Computed values

manganese zinc fluoride (MnZnF4) (No. 30); r2SCAN+rVV10 (remark: not the ground state); unit-cell volume (Z = 2) 142.8 Å³
Bi2 O6 Te1 (No. 64); DFT (PBE); unit cell volume (Z = 4) 504.0 Å³; volume per atom 14.00 Å³
intermetallic K2Pd3Ga (No. 194); DFT (r2SCAN); conventional cell volume 243.7 Å³; number of formula units Z 2
Au2 Be1 Si1 Te4 (No. 82); DFT (PBEsol); unit cell volume 429.5 Å³; number of atoms in the cell 16
intermetallic FeCo4Ni (No. 156); optB88-vdW; cell volume V (6 atoms) 65.23 Å³
intermetallic MgVIrZn (No. 216); SevenNet-0 (machine-learned potential); unit cell volume (Z = 4) 235.3 Å³; volume per atom 14.71 Å³
TiNbPd8 (R-3m); DFT (r2SCAN); unit cell volume (hexagonal axes, Z = 12) 1804 Å³; volume per atom 15.03 Å³
As2 Cu1 Ga3 Te2 (No. 115); hybrid DFT (HSE06); volume of the conventional unit cell (8 atoms) 200.2 Å³
intermetallic HfTiMoCu (No. 216); DFT (r2SCAN); cell volume 258.6 Å³; number of formula units Z 4
intermetallic IrSn2 (No. 225); DFT (r2SCAN); conventional cell volume 258.1 Å³; number of atoms in the cell 12
intermetallic Fe2Co (No. 164); EAM (force field); conventional cell volume 68.91 Å³; number of formula units Z 2; volume per atom 11.49 Å³
calcium yttrium oxide (CaY2O4) (No. 227); DFT (r2SCAN); cell volume (Z = 8) 884.9 Å³; volume per atom 15.80 Å³
intermetallic Y2ScPt2 (No. 148); DFT (r2SCAN); cell volume V (hexagonal axes, Z = 9) 1035 Å³; volume per atom 23.00 Å³
praseodymium neodymium nitride (Pr4NdN5) (No. 79); DFT (r2SCAN); unit-cell volume 352.8 Å³; number of formula units Z 2
C1 Si1 (No. 160); PET-MAD-S 1.6 (machine-learned potential); volume of the unit cell (hexagonal axes) 254.4 Å³; number of atoms in the cell 24
titanium tantalum carbide (Ti2Ta2C3) (No. 12); DFT (r2SCAN); volume of the unit cell 168.5 Å³; number of formula units Z 2; volume per atom 12.04 Å³
LaPd3Si (P4mm); MACE-MPA-0 (machine-learned potential); unit-cell volume 95.00 Å³; number of formula units Z 1; volume per atom 19.00 Å³
CoRuP2 (P21/m); DFT (r2SCAN); unit cell volume 100.3 Å³; number of atoms in the cell 8; volume per atom 12.54 Å³
intermetallic TiNbRu (No. 63); DFT (r2SCAN); cell volume (12 atoms) 188.3 Å³
hafnium iron germanide (HfFe4Ge2) (No. 136); DFT (r2SCAN); conventional cell volume 195.3 Å³; number of atoms in the cell 14
Sr3Sc2O5I2 (I4/mmm); HSE06+D3; conventional cell volume (Z = 2) 449.0 Å³; volume per atom 18.71 Å³
Cd2 Ge1 P4 Sn1 (No. 1); DFT (PBEsol); conventional cell volume 379.6 Å³; number of atoms in the cell 16
otavite (CdCO3); PET-OMAD-S (machine-learned potential); unit-cell volume (hexagonal axes, Z = 6) 343.0 Å³
thulium nickel oxide (TmNiO3) (No. 62); DFT (r2SCAN); unit cell volume (Z = 4) 203.8 Å³
alpha-cristobalite GeO2; DFT (r2SCAN); conventional cell volume (12 atoms) 176.2 Å³
zirconium manganese germanide (Zr3Mn2Ge6) (No. 59); DFT (PBE); volume of the conventional unit cell 376.4 Å³; number of atoms in the cell 22
Tl2CdSe2O6 (R-3m); DFT (r2SCAN); cell volume (hexagonal axes, 33 atoms) 563.1 Å³
In (I41/amd); DFT (PBE); conventional cell volume 116.2 Å³; number of atoms in the cell 4; volume per atom 29.04 Å³
TaNbAsP (Imm2); DFT (r2SCAN); unit cell volume (8 atoms) 133.1 Å³
barium palladium nitride (BaPdN) (No. 131); MACE-MPA-0 (machine-learned potential); volume of the conventional unit cell (Z = 2) 130.2 Å³; volume per atom 21.70 Å³
cesium rubidium lithium phosphide (Cs3RbLi2P2) (No. 6); DFT (r2SCAN); cell volume V 276.5 Å³; number of formula units Z 1
intermetallic La2Pt3PdSn2 (No. 156); MACE-MPA-0 (machine-learned potential); volume of the unit cell 183.3 Å³; number of formula units Z 1; volume per atom 22.91 Å³